First-principles data

| Formula | Symmetry | Theory | Remark | Result |
|---|---|---|---|---|
| monoclinic K3CoF6 | P2_1/c | r2SCAN+U | - | unit cell volume 324.4 Å³; number of formula units Z 2 |
| monoclinic Mg3CdHf4Co6 | Pm | DFT-PBEsol | - | unit cell volume 220.2 Å³; number of atoms in the cell 14 |
| orthorhombic AuO2 | Fmmm | DFT (LDA) | - | unit cell volume 168.4 Å³; number of formula units Z 4 |
| trigonal In2Al4N3Sb3 | P3m1 | r2SCAN+SOC | - | unit cell volume (12 atoms) 248.0 Å³ |
| orthorhombic Mn2AuAl | Pmmm | DFT-PBEsol | - | unit cell volume (4 atoms) 56.25 Å³ |
| SiSn | Fm-3m | GFN1-xTB (tight binding) | - | unit cell volume 157.1 Å³; number of atoms in the cell 8; volume per atom 19.64 Å³ |
| tetragonal YB2C2 | P4/mbm | DFT (r2SCAN) | - | unit cell volume 101.9 Å³; number of atoms in the cell 10 |
| monoclinic AgCu2FeF7 | C2/c | PBE+U | - | unit cell volume (44 atoms) 588.7 Å³ |
| cubic PdGaGe | F-43m | DFT (r2SCAN) | - | unit cell volume 211.0 Å³; number of formula units Z 4 |
| hexagonal SrIn2N2 | P6_3/mmc | DFT (r2SCAN) | - | unit cell volume 175.8 Å³; number of atoms in the cell 10; volume per atom 17.58 Å³ |
| Sc4PtNi2In | R-3m | DFT (r2SCAN) | - | unit cell volume (hexagonal axes) 429.3 Å³; number of formula units Z 3; volume per atom 17.89 Å³ |
| wurtzite InP | - | SevenNet-0 (machine-learned potential) | - | unit cell volume (4 atoms) 105.4 Å³ |
| wurtzite Si0.5Ge0.5 | P6_3mc | GFN1-xTB (tight binding) | - | unit cell volume 92.63 Å³; number of atoms in the cell 4; volume per atom 23.16 Å³ |
| Y8FeGa2 | C2/m | r2SCAN+rVV10 | - | unit cell volume (22 atoms) 571.2 Å³ |
| orthorhombic Ra2P | Pnma | DFT (r2SCAN) | - | unit cell volume (Z = 4) 632.2 Å³ |
| orthorhombic SrSnS3 | Cmcm | hybrid DFT (HSE06) | - | unit cell volume 459.0 Å³; number of formula units Z 4 |
| Co3NiSi8 | Cmmm | DFT-PBE | - | unit cell volume (Z = 2) 309.4 Å³ |
| orthorhombic OsPdAs4 | Fdd2 | DFT-PBEsol | - | unit cell volume (48 atoms) 850.1 Å³ |
| tetragonal La2FeGaC | P4/mmm | rMS-RPBEl | doubtful | unit cell volume (Z = 1) 107.0 Å³; volume per atom 21.41 Å³ |
| ScRhP | P4/nmm | DFT (r2SCAN) | - | unit cell volume (Z = 2) 93.84 Å³; volume per atom 15.64 Å³ |
| triclinic C4H6N2O7SSr | P-1 | r2SCAN+rVV10 | - | unit cell volume (Z = 2) 453.2 Å³; volume per atom 10.79 Å³ |
| Sr2FeAsO6 | Fm-3m | r2SCAN+U | - | unit cell volume 456.0 Å³; number of formula units Z 4 |
| orthorhombic Sr2NiH2O2 | Fmmm | DFT (r2SCAN) | - | unit cell volume 423.6 Å³; number of formula units Z 4; volume per atom 15.13 Å³ |
| rhombohedral Li6WO6 | R-3 | DFT-PBEsol | - | unit cell volume (hexagonal axes, 39 atoms) 390.5 Å³ |